First-principles data

CuCoY₃ (space group C2/m) by r2SCAN meta-GGA -> volume 23.8 Å³ per atom
(101̄4)-oriented NiPdB₂O₆ surface (space group R3̄) by r2SCAN+U -> surface energy 1.17 J/m²
beta-Ga₂O₃, zinc–indium defect pair (Zn_Ga–In_Ga) by HSE06 hybrid DFT -> binding energy (positive if they attract) (Fermi level at the host's own trapped hole's level) -0.06 eV, binding energy (positive if they attract) (Fermi level at mid-gap) 0.01 eV, binding energy (positive if they attract) (Fermi level at the conduction band's bottom) 0.01 eV, binding energy (positive if they attract) (between neutral defects) -0.03 eV
66.7Al₂O₃–25MgO–8.3SiO₂ glass (mol%) by r2SCAN+rVV10 (remark: a learned potential made the glass) -> harmonic heat capacity (500 K) 1.02 J/(g K), harmonic heat capacity (600 K) 1.08 J/(g K)
Nb₃InO₉ (space group P2₁), positive charge carriers (holes) by r2SCAN+SOC (remark: The holes are so heavy that they may hop rather than move in bands, which the calculation assumes) -> Seebeck coefficient at 900 K (doping 1e+18 per cm³) 870 μV/K, Seebeck coefficient at 900 K (doping 1e+19 per cm³) 672 μV/K, Seebeck coefficient at 900 K (doping 1e+20 per cm³) 473 μV/K, Seebeck coefficient at 900 K (doping 1e+21 per cm³) 276 μV/K
Zn₂SiO₄-I by DFT (PBE) -> calculated least direct gap 2.78 eV [experiment: band gap 5.4 eV (willemite)]
PuLiNa₂Cl₆ (space group R3) by r2SCAN+rVV10 -> formation energy -2.24 eV per atom
W₁₄Ta₁₂CsSb₄ (space group P4/mmm) by r2SCAN meta-GGA -> shear modulus 49 GPa, Young's modulus 127 GPa